cubic ZrCaO$_3$
functional: rigid-ion Morse (force field)
volume of the unit cell: 70.15 Å³
number of formula units Z: 1

triclinic Zr$_{15}$N$_{16}$ (space group P-1, #2)
functional: r²SCAN+rVV10
unit-cell volume: 380.4 Å³
number of formula units Z: 1
volume per atom: 12.27 Å³